Simulation summary

tetragonal Bi2PrO4Br (space group P4/mmm), temperature: 300 K by DFT (r2SCAN) => lattice thermal conductivity (a) 8.0 W/(m K), lattice thermal conductivity (b) 8.0 W/(m K), lattice thermal conductivity (c) 1.2 W/(m K)
B-V2O5, temperature: 300 K by DFT (r2SCAN) => lattice thermal conductivity 6.9 W/(m K), isotopically pure lattice thermal conductivity 6.9 W/(m K), lattice thermal conductivity in 100 nm grains 5.4 W/(m K), lattice thermal diffusivity 2.4 mm²/s, isochoric heat capacity 2.88 MJ/(m³ K), heat capacity weighted anharmonic linewidth percent of frequency 2.2 [experimental value: V2O5 (Pmmn): thermal conductivity = 4.4 W/(m K) (298 K)]